Simulation summary

tetragonal SrGa2Te4 (#87)
functional: r2SCAN+rVV10
E_above_hull: 83 meV per atom
energy of cohesion: 3.37 eV atom⁻¹
mass per unit volume: 5.21 g/cm3
SOC-corrected formation energy: -0.786 eV atom⁻¹

monoclinic K2FeF6 (#12)
functional: r2SCAN+U
E_above_hull: 0.0 meV per atom
mass per unit volume: 3.25 g/cm3

matlockite (PbClF) (P4/nmm)
functional: r2SCAN meta-GGA
E_above_hull: 0.0 meV per atom
energy of cohesion: 3.70 eV atom⁻¹
mass per unit volume: 7.09 g/cm3
SOC-corrected formation energy: -1.913 eV atom⁻¹
observed: density 7.05 g/cm³ (matlockite), formation enthalpy -534.7 kJ/mol (298 K)

Li2CaAt4 (C2/m)
functional: r2SCAN+rVV10
E_above_hull: 26 meV per atom
mass per unit volume: 5.93 g/cm3
SOC-corrected formation energy: -1.177 eV atom⁻¹

tetragonal Mn2RhS4 (#91)
functional: r2SCAN meta-GGA
E_above_hull: 30 meV per atom
energy of cohesion: 4.24 eV atom⁻¹
mass per unit volume: 4.43 g/cm3

La3FeO7 (Cmcm)
functional: r2SCAN meta-GGA
E_above_hull: 16 meV per atom
energy of cohesion: 6.27 eV atom⁻¹
mass per unit volume: 6.34 g/cm3

Li2PbHfF8 (I-4)
functional: r2SCAN meta-GGA
E_above_hull: 12 meV per atom
energy of cohesion: 5.03 eV atom⁻¹
mass per unit volume: 6.15 g/cm3
SOC-corrected formation energy: -3.382 eV atom⁻¹

orthorhombic K2AgNbS4 (#70)
functional: r2SCAN+rVV10
E_above_hull: 0.0 meV per atom
energy of cohesion: 4.17 eV atom⁻¹
mass per unit volume: 3.14 g/cm3

Ba2CoPtO6 (P-3m1)
functional: r2SCAN+U
E_above_hull: 20 meV per atom
mass per unit volume: 7.31 g/cm3
SOC-corrected formation energy: -1.879 eV atom⁻¹

trigonal K3Mg2ZnF9 (#164)
functional: r2SCAN meta-GGA
E_above_hull: 1 meV per atom
energy of cohesion: 4.35 eV atom⁻¹
mass per unit volume: 3.47 g/cm3

orthorhombic antimony dioxide (#33)
functional: r2SCAN meta-GGA
E_above_hull: 0.0 meV per atom
energy of cohesion: 4.24 eV atom⁻¹
mass per unit volume: 6.53 g/cm3
SOC-corrected formation energy: -1.482 eV atom⁻¹
observed: density 6.64 g/cm³ (cervantite, synthetic), formation enthalpy -907.5 kJ/mol for Sb2O4, or -1.568 eV/atom (cervantite, 298.15 K); Sb2O4 (phase not stated): cohesive energy 4.1853 eV per atom (0 K)

rhombohedral UOSeBr (#160)
functional: r2SCAN+rVV10
E_above_hull: 100 meV per atom
energy of cohesion: 5.37 eV atom⁻¹
mass per unit volume: 7.70 g/cm3
SOC-corrected formation energy: -2.143 eV atom⁻¹

BCT-zinc monoxide
functional: r2SCAN meta-GGA
E_above_hull: 33 meV per atom
energy of cohesion: 3.76 eV atom⁻¹
mass per unit volume: 5.47 g/cm3
observed: ZnO (P63mc): cohesive energy 173.8 kcal/mol; ZnO (phase not stated): density 5.68 g/cm³ (single crystal, hexagonal, class 6mm)

monoclinic CaLaV2O6 (#6)
functional: r2SCAN+U
E_above_hull: 0.0 meV per atom
mass per unit volume: 5.46 g/cm3

triclinic C6H6BrCdNO3 (#2)
functional: r2SCAN+rVV10
E_above_hull: 164 meV per atom
energy of cohesion: 4.76 eV atom⁻¹
mass per unit volume: 2.60 g/cm3

LiAgGaF5 (C2/c)
functional: r2SCAN meta-GGA
E_above_hull: 7 meV per atom
energy of cohesion: 4.02 eV atom⁻¹
mass per unit volume: 4.61 g/cm3

tetragonal GdYCu2O2Te2 (#99)
functional: r2SCAN meta-GGA
E_above_hull: 39 meV per atom
energy of cohesion: 5.27 eV atom⁻¹
mass per unit volume: 7.30 g/cm3
SOC-corrected formation energy: -1.997 eV atom⁻¹

rhombohedral Mg(OTf)2 (#148)
functional: r2SCAN+rVV10
E_above_hull: 144 meV per atom
energy of cohesion: 4.50 eV atom⁻¹
mass per unit volume: 2.50 g/cm3

C10H11ClO3 (Cc)
functional: r2SCAN+rVV10
E_above_hull: 250 meV per atom
energy of cohesion: 4.76 eV atom⁻¹
mass per unit volume: 1.58 g/cm3

monoclinic CaNp4O12 (#12)
functional: r2SCAN+U
E_above_hull: 69 meV per atom
mass per unit volume: 7.07 g/cm3

K2(HCO3)F·H2O (P21/m)
functional: r2SCAN meta-GGA
E_above_hull: 0.0 meV per atom
energy of cohesion: 4.31 eV atom⁻¹
mass per unit volume: 2.10 g/cm3

triclinic C14H10BrNO2 (#2)
functional: r2SCAN+rVV10
E_above_hull: 257 meV per atom
energy of cohesion: 5.24 eV atom⁻¹
mass per unit volume: 1.82 g/cm3

K5TlMo4O16 (P2/m)
functional: r2SCAN meta-GGA
E_above_hull: 0.0 meV per atom
energy of cohesion: 4.98 eV atom⁻¹
mass per unit volume: 4.06 g/cm3
SOC-corrected formation energy: -2.121 eV atom⁻¹

Sr3Cu3(PO4)4 (P21/c)
functional: r2SCAN meta-GGA
E_above_hull: 6 meV per atom
energy of cohesion: 5.36 eV atom⁻¹
mass per unit volume: 4.04 g/cm3